## melt-quenched amorphous CoNbFe (atomic ratio Co:Nb:Fe = 68:18:14)
DFT (r2SCAN) results
remark: a learned potential made the glass; some cells are partly ordered
specific heat capacity in the harmonic approximation at 100 K: 0.219 kJ/(kg K)
specific heat capacity in the harmonic approximation at 150 K: 0.291 kJ/(kg K)
specific heat capacity in the harmonic approximation at 200 K: 0.327 kJ/(kg K)
specific heat capacity in the harmonic approximation at 250 K: 0.346 kJ/(kg K)
specific heat capacity in the harmonic approximation at 300 K: 0.358 kJ/(kg K)
specific heat capacity in the harmonic approximation at 400 K: 0.370 kJ/(kg K)

## melt-quenched amorphous Co9B
DFT (r2SCAN) results
remark: a learned potential made the glass; some cells are partly ordered
specific heat capacity in the harmonic approximation at 500 K: 0.442 kJ/(kg K)
specific heat capacity in the harmonic approximation at 600 K: 0.447 kJ/(kg K)

## glassy Si26.4Ga8.3O65.3
r²SCAN+rVV10 results
remark: a learned potential made the glass
specific heat capacity in the harmonic approximation at 100 K: 0.251 kJ/(kg K)
specific heat capacity in the harmonic approximation at 150 K: 0.382 kJ/(kg K)
specific heat capacity in the harmonic approximation at 200 K: 0.490 kJ/(kg K)
specific heat capacity in the harmonic approximation at 250 K: 0.580 kJ/(kg K)
specific heat capacity in the harmonic approximation at 300 K: 0.656 kJ/(kg K)
specific heat capacity in the harmonic approximation at 400 K: 0.769 kJ/(kg K)

## glassy Si24.2P5.1Mg4.8O65.9
r²SCAN+rVV10 results
remark: a learned potential made the glass
specific heat capacity in the harmonic approximation at 500 K: 0.978 kJ/(kg K)
specific heat capacity in the harmonic approximation at 600 K: 1.04 kJ/(kg K)

## amorphous Si81Al10B9 oxynitride with 75% N
r²SCAN+rVV10 results
remark: a learned potential made the glass
specific heat capacity in the harmonic approximation at 500 K: 0.980 kJ/(kg K)
specific heat capacity in the harmonic approximation at 600 K: 1.05 kJ/(kg K)

## glassy Al21.9Lu12.9Si4.3O60.9
r²SCAN+rVV10 results
remark: a learned potential made the glass
specific heat capacity in the harmonic approximation at 100 K: 0.163 kJ/(kg K)
specific heat capacity in the harmonic approximation at 150 K: 0.252 kJ/(kg K)
specific heat capacity in the harmonic approximation at 200 K: 0.327 kJ/(kg K)
specific heat capacity in the harmonic approximation at 250 K: 0.387 kJ/(kg K)
specific heat capacity in the harmonic approximation at 300 K: 0.434 kJ/(kg K)
specific heat capacity in the harmonic approximation at 400 K: 0.499 kJ/(kg K)

## amorphous Co0.62P0.25B0.13
DFT (r2SCAN) results
remark: a learned potential made the glass
specific heat capacity in the harmonic approximation at 100 K: 0.220 kJ/(kg K)
specific heat capacity in the harmonic approximation at 150 K: 0.324 kJ/(kg K)
specific heat capacity in the harmonic approximation at 200 K: 0.391 kJ/(kg K)
specific heat capacity in the harmonic approximation at 250 K: 0.434 kJ/(kg K)
specific heat capacity in the harmonic approximation at 300 K: 0.462 kJ/(kg K)
specific heat capacity in the harmonic approximation at 400 K: 0.495 kJ/(kg K)

## amorphous Ge35Sb21S31Te13
r²SCAN+rVV10 results
remark: a learned potential made the glass
specific heat capacity in the harmonic approximation at 100 K: 0.213 kJ/(kg K)
specific heat capacity in the harmonic approximation at 150 K: 0.258 kJ/(kg K)
specific heat capacity in the harmonic approximation at 200 K: 0.281 kJ/(kg K)
specific heat capacity in the harmonic approximation at 250 K: 0.294 kJ/(kg K)
specific heat capacity in the harmonic approximation at 300 K: 0.302 kJ/(kg K)
specific heat capacity in the harmonic approximation at 400 K: 0.310 kJ/(kg K)

## amorphous Si57K30B13 oxide
r²SCAN+rVV10 results
remark: a learned potential made the glass
specific heat capacity in the harmonic approximation at 500 K: 0.942 kJ/(kg K)
specific heat capacity in the harmonic approximation at 600 K: 0.997 kJ/(kg K)

## glassy Hf14.4Ba14.1Zr9.5O62
r²SCAN+rVV10 results
remark: a learned potential made the glass
specific heat capacity in the harmonic approximation at 100 K: 0.153 kJ/(kg K)
specific heat capacity in the harmonic approximation at 150 K: 0.213 kJ/(kg K)
specific heat capacity in the harmonic approximation at 200 K: 0.258 kJ/(kg K)
specific heat capacity in the harmonic approximation at 250 K: 0.291 kJ/(kg K)
specific heat capacity in the harmonic approximation at 300 K: 0.314 kJ/(kg K)
specific heat capacity in the harmonic approximation at 400 K: 0.342 kJ/(kg K)

## amorphous Ge24Se55Te21
r²SCAN+rVV10 results
remark: a learned potential made the glass
specific heat capacity in the harmonic approximation at 500 K: 0.279 kJ/(kg K)
specific heat capacity in the harmonic approximation at 600 K: 0.281 kJ/(kg K)

## a-TiO<sub>2</sub>-Bi<sub>2</sub>O<sub>3</sub> (molar ratio 83:17)
r²SCAN+rVV10 results
remark: a learned potential made the glass
specific heat capacity in the harmonic approximation at 100 K: 0.180 kJ/(kg K)
specific heat capacity in the harmonic approximation at 150 K: 0.271 kJ/(kg K)
specific heat capacity in the harmonic approximation at 200 K: 0.343 kJ/(kg K)
specific heat capacity in the harmonic approximation at 250 K: 0.396 kJ/(kg K)
specific heat capacity in the harmonic approximation at 300 K: 0.435 kJ/(kg K)
specific heat capacity in the harmonic approximation at 400 K: 0.485 kJ/(kg K)

## melt-quenched amorphous CoFeTa (atomic ratio Co:Fe:Ta = 69:17:14)
DFT (r2SCAN) results
remark: a learned potential made the glass; some cells are partly ordered
specific heat capacity in the harmonic approximation at 500 K: 0.321 kJ/(kg K)
specific heat capacity in the harmonic approximation at 600 K: 0.323 kJ/(kg K)

## amorphous Al60Si40 oxynitride with 50% N
r²SCAN+rVV10 results
remark: a learned potential made the glass
specific heat capacity in the harmonic approximation at 500 K: 0.988 kJ/(kg K)
specific heat capacity in the harmonic approximation at 600 K: 1.05 kJ/(kg K)

## amorphous Co71Ta18P11
DFT (r2SCAN) results
remark: a learned potential made the glass
specific heat capacity in the harmonic approximation at 100 K: 0.179 kJ/(kg K)
specific heat capacity in the harmonic approximation at 150 K: 0.236 kJ/(kg K)
specific heat capacity in the harmonic approximation at 200 K: 0.267 kJ/(kg K)
specific heat capacity in the harmonic approximation at 250 K: 0.284 kJ/(kg K)
specific heat capacity in the harmonic approximation at 300 K: 0.294 kJ/(kg K)
specific heat capacity in the harmonic approximation at 400 K: 0.305 kJ/(kg K)

## melt-quenched amorphous FeCrCoB (atomic ratio Fe:Cr:Co:B = 71:10:5:14)
DFT (r2SCAN) results
remark: a learned potential made the glass
specific heat capacity in the harmonic approximation at 500 K: 0.479 kJ/(kg K)
specific heat capacity in the harmonic approximation at 600 K: 0.486 kJ/(kg K)

## amorphous Al78Si22 oxynitride with 50% N
r²SCAN+rVV10 results
remark: a learned potential made the glass
specific heat capacity in the harmonic approximation at 100 K: 0.196 kJ/(kg K)
specific heat capacity in the harmonic approximation at 150 K: 0.365 kJ/(kg K)
specific heat capacity in the harmonic approximation at 200 K: 0.519 kJ/(kg K)
specific heat capacity in the harmonic approximation at 250 K: 0.649 kJ/(kg K)
specific heat capacity in the harmonic approximation at 300 K: 0.755 kJ/(kg K)
specific heat capacity in the harmonic approximation at 400 K: 0.904 kJ/(kg K)